NbO₈Zr₃ [#215] by DFT-PBEsol → density of electronic states g(E) within roughly 0.4 eV on either side of the Fermi level 0.464 states/eV per atom
NiP4O12 [C2/c] by r²SCAN+U → electron effective mass mn* (density of states) 10 m_e, conduction band effective density of states Nc at 300 K 8.3e+20 cm^-3, energy separation to the next conduction band of the same spin 0.00 eV, energy of the opposite-spin conduction band minimum above the CBM 0.47 eV, hole effective mass 4.4 m_e, mdh* 4.7 m_e
KLiTe [P63/mmc] by rev-vdW-DF2 → frequency of the lowest Γ-point optical mode (negative values denote imaginary frequencies) 53.68 cm-1
TiGe2F8 [C2/m] by r²SCAN+U+rVV10 (remark: elastically unstable) → stiffness matrix element C11 55.9 GPa, stiffness matrix element C12 2.8 GPa, stiffness matrix element C13 16.3 GPa, stiffness matrix element C22 127 GPa, stiffness matrix element C23 14.1 GPa, stiffness matrix element C33 32.5 GPa
Pm-3m LaB6(111) on P4/nmm BaHfN2(001) by r²SCAN+rVV10 with HSE06 band edges (remark: this method failed a lab check: a barrier's change between two metals on one substrate) → Schottky barrier Φn 1.80 eV, Schottky barrier Φp 0.34 eV
ordered ZnGe₀.₅Si₀.₅P₂ [#82], Vac_{Si} by DFT-HSE06 (remark: further charges may be stable) → (+/2+) level relative to the valence band maximum 0.36 eV, (+/2+) level's depth below the conduction band minimum 1.53 eV, (0/+) level relative to the valence band maximum 0.45 eV, (0/+) level's depth below the conduction band minimum 1.43 eV
rock-salt BrLi by DFT-r2SCAN → wavenumber of the highest-lying longitudinal polar phonon 335 cm-1 [lab value: zone-centre LO phonon 325 cm⁻¹ (NaCl type, infrared reflectivity oscillator fit)]
Al₉BaSr₂ [#166] by DFT-r2SCAN → interband ε2 at 3 eV 14, interband ε2 at 5 eV 3.6
Co₂CuNi₃ [#164] by DFT-r2SCAN → local magnetic moment on Ni 0.69 μ_B, local magnetic moment on Cu 0.05 μ_B
Cu6ZrWS8 [F-43m] by DFT-r2SCAN → high-frequency dielectric constant ε∞ 6.14, ε_ionic 0.47, refractive index n 2.48, birefringence δ 0.000, below-gap reflectance 0.181, electronic polarizability αe 50.1 Å³ per formula unit
As2O5 [P212121] by DFT-r2SCAN → energy above the convex hull 0.0 meV atom⁻¹, E_coh 4.06 eV per atom, density 4.46 g cm⁻³ [lab value: cohesive energy 4.0329 eV per atom (0 K); As2O5 (amorphous): density 4.32 g/cm³ (298 K)]
(0 1 0)-oriented columbite MgNb₂O₆ surface by DFT-r2SCAN (remark: about 0.7 eV less on a face of like energy) → surface semilocal EA 3.54 eV, surface semilocal ionization energy 7.75 eV
Cu₃Nb₄ [#191] by DFT-r2SCAN → line resistivity at 8 nm linewidth and 300 K (square cross-section, r2SCAN with any spin-orbit coupling correction) 27.9 micro-ohm cm, electron transport relaxation time τtr at 300 K (Drude model, r2SCAN, incl. any SOC correction) 6.4 fs, r2SCAN Ziman electron-phonon resistivity at 77 K, SOC-corrected where applicable 6.87 micro-ohm cm, unscreened plasma frequency (r2SCAN, spin-orbit corrected where applicable) 4.18 eV, temperature coefficient of the phonon-limited resistivity at 300 K (r2SCAN, with any spin-orbit correction) 0.361 % per K, resistivity anisotropy ρ_max/ρ_min 2.93
Ag2MgTiSe4 [I-4] by r²SCAN+rVV10 and r²SCAN (remark: signs depend on the cell's orientation) → piezoelectric stress constant (e14) 0.26 C/m², piezoelectric stress constant (e15) -0.08 C/m², piezoelectric stress constant (e31) -0.02 C/m², piezoelectric stress constant (e36) 0.17 C/m²
LaS₆Tm₃ [#11] by DFT-r2SCAN (remark: 4f levels left out) → calculated energy band gap 1.36 eV
ScAlSn [I4/mmm] by rVV10 → calculated energy band gap 0.00 eV